DFT results

We ran r2SCAN+rVV10 on trigonal Bi$_2$Mg$_3$ and found that its conventional cell volume (5 atoms) is 137.8 Å³.
When Mg$_4$SSe$_2$Te (Aem2) is calculated with r²SCAN, the conventional cell volume is 860.4 Å³, the number of formula units Z is 4 and the volume per atom is 26.89 Å³.